crystal & symmetry & theory & unit cell volume [Å³] & number of formula units Z & volume per atom [Å³] \\
\hline
InSn$_3$ & Immm & r2SCAN meta-GGA & 217.6 & 2 & 27.20 \\